Computed values

Within DFT (r2SCAN), tetragonal CdNi₅P [P4/mmm] is found to have a volume of the unit cell (Z = 1) of 84.67 Å³. Within DFT (LDA), cubic AlGaMo₆ [Pm3̄] is found to have a volume of the unit cell of 116.3 Å³ and a number of atoms in the cell of 8. isoferroplatinum (FePt₃) was studied in SCAN (remark: not the ground state), where its volume of the unit cell (Z = 1) equals 56.76 Å³. Within MS0, tetragonal Ga₄Sb₂SnTe [I4̄2m] is found to have a volume of the unit cell of 464.5 Å³ and a number of formula units Z of 2. Ga2AlIn2Sb5 [R3m] was studied in MACE-MPA-0 (machine-learned potential), where its volume of the unit cell (hexagonal axes) equals 968.1 Å³, its number of formula units Z equals 3 and its volume per atom equals 32.27 Å³. Within r2SCAN+rVV10, monoclinic Br₉CsHf₂ [P2/c] is found to have a volume of the unit cell (24 atoms) of 793.2 Å³ and a volume per atom of 33.05 Å³. Within hybrid DFT (HSE06), Zn4SeSPo2 [I-4] is found to have a volume of the unit cell of 420.3 Å³ and a number of atoms in the cell of 16. Within mBEEF, tetragonal CaLa₂Zn [P4/mmm] is found to have a volume of the unit cell (Z = 1) of 135.9 Å³ and a volume per atom of 33.97 Å³.